crystal & symmetry & method & remark & result \\
\hline
NaBaBi & P-62m & HSE06 with spin–orbit coupling & - & intrinsic Seebeck coefficient at 300 K with DOS scattering -761 uV/K; intrinsic Seebeck coefficient at 600 K with DOS scattering -403 uV/K; intrinsic Seebeck coefficient at 900 K with DOS scattering -267 uV/K \\
Ca2Sb2O7 & Fd-3m & HSE06 with spin–orbit coupling & - & intrinsic Seebeck coefficient at 900 K with DOS scattering -759 uV/K \\
cubic BaBiO$_3$ & Fm-3m & HSE06 with spin–orbit coupling & - & intrinsic Seebeck coefficient at 300 K with DOS scattering -433 uV/K; intrinsic Seebeck coefficient at 600 K with DOS scattering -235 uV/K; intrinsic Seebeck coefficient at 900 K with DOS scattering -171 uV/K \\
CaP$_2$ & P2$_1$/c & r²SCAN with spin–orbit coupling & The undoped crystal's own electrons and holes change the coefficient by 10 μV/K or more up to 10¹⁸ per cm³ at 900 K, and the second set's often at heavier doping and lower temperature too. Those values hang on the gap, and on giving electrons and holes the same relaxation time. r2SCAN usually makes a gap too narrow. HSE06 gives these bands a gap of 1.52 eV & intrinsic Seebeck coefficient at 600 K with DOS scattering 532 uV/K; intrinsic Seebeck coefficient at 900 K with DOS scattering 362 uV/K \\
CaPb$_3$ & Pm-3m & HSE06 with spin–orbit coupling & - & intrinsic Seebeck coefficient at 300 K with DOS scattering 8 uV/K; intrinsic Seebeck coefficient at 600 K with DOS scattering 12 uV/K; intrinsic Seebeck coefficient at 900 K with DOS scattering 11 uV/K \\
Mg$_3$In$_2$Se$_6$ & R3 & r²SCAN with spin–orbit coupling & - & intrinsic Seebeck coefficient at 900 K with DOS scattering -828 uV/K \\
Ca$_3$TeSe$_2$ & P-3m1 & r²SCAN with spin–orbit coupling & - & intrinsic Seebeck coefficient at 900 K with DOS scattering -81 uV/K \\
Ba$_3$SnP$_3$ & P2$_1$/c & HSE06 with spin–orbit coupling & - & intrinsic Seebeck coefficient at 900 K with DOS scattering 485 uV/K \\
RhSnS & P2$_1$/c & HSE06 with spin–orbit coupling & - & intrinsic Seebeck coefficient at 300 K with DOS scattering 876 uV/K; intrinsic Seebeck coefficient at 600 K with DOS scattering 455 uV/K; intrinsic Seebeck coefficient at 900 K with DOS scattering 312 uV/K \\
CaLaON & P4/mmm & HSE06 with spin–orbit coupling & - & intrinsic Seebeck coefficient at 600 K with DOS scattering -496 uV/K; intrinsic Seebeck coefficient at 900 K with DOS scattering -386 uV/K \\
chalcopyrite InAlAs2 & I-42d & r²SCAN with spin–orbit coupling & - & intrinsic Seebeck coefficient at 900 K with DOS scattering -700 uV/K \\
CdO & P3m1 & r²SCAN with spin–orbit coupling & The undoped crystal's own electrons and holes change the coefficient by 10 μV/K or more up to 10¹⁹ per cm³ at 300 K, up to 10²⁰ at 600 K and up to 10²⁰ at 900 K, and the second set's often at heavier doping and lower temperature too. Those values, of which some even have their sign reversed, hang on the gap, and on giving electrons and holes the same relaxation time. r2SCAN usually makes a gap too narrow & intrinsic Seebeck coefficient at 300 K with DOS scattering -104 uV/K; intrinsic Seebeck coefficient at 600 K with DOS scattering -56 uV/K; intrinsic Seebeck coefficient at 900 K with DOS scattering -42 uV/K \\